DFT results

When Al-site Mg (Mg(Al)) in Cu2GaAlO4 (P-3m1) (Δμ at the growth limit of lowest defect ΔHf) is calculated with r²SCAN with HSE06 band edges (remark: further charges may be stable), the E_f(q = -1, EF = E_VBM) is 1.21 eV. When RhSF (P3m1) is calculated with r²SCAN and r²SCAN+rVV10 (remark: signs depend on the cell's orientation), the optical-phonon contribution to the Pockels tensor element r22 is -1.58 pm/V, the optical-phonon contribution to the Pockels tensor element r51 is -1.04 pm/V, the optical-phonon contribution to the Pockels tensor element r13 is -1.18 pm/V and the optical-phonon contribution to the Pockels tensor element r33 is -2.98 pm/V. When BaSrFe2O6 (P4/mmm) is calculated with r²SCAN+U, the ħω_p is 3.29 eV, the rms Fermi velocity ⟨v_F²⟩^(1/2) is 6.30 ×10⁵ m/s, the product of electrical resistivity ρ and carrier mean free path λ is 30.4 ×10⁻¹⁶ Ω m², the minimum plasma energy ħω_p is 3.27 eV, the Drude plasma energy (maximum over directions) is 3.30 eV and the resistivity–mean free path product along the best axis is 29.9 ×10⁻¹⁶ Ω m². When Ca3Ag4Al2 (C2/m) is calculated with DFT (r2SCAN), the C_abs/V of a small sphere in water (400–700 nm) is 28 μm²/μm³ and the C_abs/V of a small sphere in water (700–1350 nm) is 5.0 μm²/μm³. When Y4ZrN5 (I4/m) is calculated with DFT (r2SCAN), the max. phonon frequency is 570 1/cm, the mean vibrational frequency is 309 1/cm, the first-moment Debye temperature is 592 K, the largest phonon DOS gap is 0 1/cm, the vibrational zero-point energy is 57.4 meV per atom and the isochoric specific heat capacity (298 K) is 0.395 J/g·K. When Zn-site Eu (Eu(Zn)) in Zn2GeSiN4 (P21) (Wyckoff site 2a, x = 0.08, y = 0, z = 0.37) is calculated with r²SCAN with HSE06 band edges, the spectral width of the emission at room temperature (h⁺ capture, initial q = 0) is 0.43 eV. We ran DFT (r2SCAN) on La2Rh4ZnGa3 (P-4m2) and found that its absolute value of the nuclear quadrupole coupling constant of zinc is 2.25 MHz and its frequency of the uppermost Zn NQR line is 0.674 MHz. When C6H4Cl3N (P21) is calculated with r²SCAN+SOC, the SOC-corrected r2SCAN band gap is 3.34 eV. We ran DFT (r2SCAN) on Li7TaO6 (R3) and found that its depth of the in-gap state of the self-trapped hole is 2.44 eV and its hole self-trapping energy is 0.92 eV. We ran DFT (r2SCAN) on Y3ZrN4 (Cmmm) and found that its ΔSC is 0.024 meV, its London length λL is 48 nm, its coherence length is 5900 nm, its Sommerfeld constant γ including the electron-phonon factor (1 + λ) is 3.8 mJ/(K² mol of formula units), its N(EF) for both spins is 0.15 per eV per atom and its ħω_p is 4.8 eV. We ran r²SCAN+rVV10 on Na3InU3Se8 (R-3m) and found that its nearest-neighbour In–Se distance is 2.83 Å, its nearest-neighbour U–Se distance is 2.89 Å and its nearest-neighbour Na–Se distance is 2.99 Å. When SiSn (Pmma) (+2.4% biaxial strain in the (001) plane) is calculated with DFT (r2SCAN), the energy difference ΔE with respect to the unstrained lattice is 10.06 meV per atom and the ⟨σ∥⟩ (tension positive) is 2.432 GPa. We ran r²SCAN+rVV10 on KPu4Br8 (R-3m) and found that its theoretical min. direct gap is 0.13 eV and its theoretical band gap in the presence of spin-orbit coupling is 0.08 eV. We ran DFT (r2SCAN) on La2HfSe5 (Pnma) (evaluated at temperature T = 300 K) and found that its percentage ratio of third-order to harmonic forces under classical thermal sampling is 16, its Γ_4ph as a percentage of Γ_total for heat-carrying phonons is 9 and its percentage of lattice thermal conductivity from wave-like tunnelling is 19. We ran r²SCAN+rVV10 on BiNiTe (P3m1) and found that its volume is 23.6 Å3/atom. When Ba2MnPuSe5 (Cmc21) is calculated with r²SCAN+rVV10, the Ba 5p PDOS per atom integrated over occupied states is 6.0, the DOS-weighted average of E − EF over occupied Ba 5p states is -12.79 eV, the Mn 3d PDOS per atom integrated over occupied states is 5.3, the DOS-weighted average of E − EF over occupied Mn 3d states is -3.11 eV, the Pu 6d PDOS per atom integrated over occupied states is 2.4 and the Pu 5f PDOS per atom integrated over occupied states is 5.2.